{"formula": "half-Heusler ScPdSb", "case": "V_Pd, optimal growth conditions for forming the defect", "xc": "r2SCAN with HSE06 band edges", "remark": "further charges may be stable", "formation energy (E_F = E_g/2) [eV]": 0.59}
{"formula": "Sr3Sc2Bi4", "sg": "C2/m", "xc": "r2SCAN+rVV10", "minimum Sc–Bi interatomic distance [Å]": 2.86, "minimum Sr–Bi interatomic distance [Å]": 3.32}
{"formula": "rubidium calcium fluorocarbonate", "sg": "P-62m", "xc": "r²SCAN", "bulk modulus B_0 [GPa]": 55}
{"formula": "USCl3", "sg": "Imma", "xc": "r2SCAN+rVV10", "size of the spin moment per uranium atom with spin-orbit interaction included [μ_B]": 1.03}